Computed values

compound, space group, method, result
Zn3In3Sn2P6, I-43m, r2SCAN meta-GGA, unit cell volume 1323 Å³; number of atoms in the cell 56; volume per atom 23.63 Å³
HfTaSi4, Pmma, SevenNet-0 (machine-learned potential), unit cell volume 189.0 Å³; number of atoms in the cell 12
Sc8Ru2LiZn, I4/mmm, PET-OMat-S (machine-learned potential), unit cell volume 491.0 Å³; number of formula units Z 2
Zr5Al3, I4/mcm, r2SCAN meta-GGA, unit cell volume (Z = 4) 659.4 Å³; volume per atom 20.61 Å³
Ti7Mo6, R-3m, EAM (force field), "unit cell volume (hexagonal axes, 39 atoms) 695.9 Å³"
MnFe3, Pm-3m, r2SCAN meta-GGA, unit cell volume 47.32 Å³; number of atoms in the cell 4; volume per atom 11.83 Å³
CdCl2-type nickel iodide, R-3m, HSE06+D3, unit cell volume (hexagonal axes) 253.5 Å³; number of atoms in the cell 9
LiSbO2, C2/c, r2SCAN meta-GGA, unit cell volume 256.5 Å³; number of atoms in the cell 16; volume per atom 16.03 Å³